- Au6RhZr2 (C2/m): DFT (r2SCAN) CIELAB lightness 77, CIELAB a* (+ red, − green) -1, yellowness (b*) 3, CIELAB chroma C* 3